Simulation summary

| compound | symmetry | theory | remark | result |
|---|---|---|---|---|
| KMnH2BP2O9 | P21/c | r²SCAN+U | - | electron density-of-states effective mass 0.55 m_0; effective density of states in the conduction band at 300 K 1e+19 per cm³; energy separation to the next conduction band of the same spin 0.48 eV; density of states effective mass of holes 18 m_0; effective valence band density of states (300 K) 2e+21 per cm³; energy offset ΔE to the next same-spin valence band 0.00 eV |
| In3 Li3 Ni4 Sn1 Ti4 | R3m | r²SCAN+rVV10 | - | modulus of rigidity 74 GPa; E 185 GPa |
| I1 O1 V1 | Pmmn | r²SCAN+rVV10 | - | ρ$_{calc}$ 5.23 g cm⁻³; energy relative to the most stable decomposition products 90 meV atom⁻¹; cohesive energy of the solid 4.80 eV per atom |
| Al3 Cu1 Hf3 Si2 | P$\bar{6}$2m | r²SCAN | - | cell volume per atom 16.1 Å³ per atom |
| Cd1 Cs1 Te3 Tm1 | Cmcm | SCAN | - | formation energy -1.20 eV per atom |
| film of Sr$_3$Sn$_2$O$_7$(100) (Cmcm) on ZnSe(100) (F$\bar{4}$3m) | - | r²SCAN+rVV10 with HSE06 band edges | - | VBM of Sr$_3$Sn$_2$O$_7$ relative to ZnSe -1.84 eV; CBM of Sr$_3$Sn$_2$O$_7$ relative to ZnSe -0.0510 eV |
| Br1 Cl1 Pb1 | Pnma | r²SCAN+rVV10 | - | constant-volume specific heat capacity at 298 K 0.226 kJ/(kg K) |
| Mn3 Ni7 | C2/m | GGA-PBEsol | not the ground state | net magnetic moment μ 1.26 μ_B/atom |